DFT results

Na-Ti-Ni-Bi compound NaTi2Ni3Bi3 (space group Imm2); DFT (r2SCAN); cell volume: 342.2 Å³; number of atoms in the cell: 18; volume per atom: 19.01 Å³
BeZn4Te5 (beryllium zinc telluride) (space group I-4); DFT (r2SCAN); cell volume V: 545.2 Å³; number of formula units Z: 2
Ta2HfSnSe8 (tantalum hafnium tin selenide) (space group C2/m); rVV10; unit cell volume: 612.2 Å³; number of formula units Z: 2
IMgRbTe (space group P3m1); DFT (LDA); unit-cell volume (4 atoms): 149.7 Å³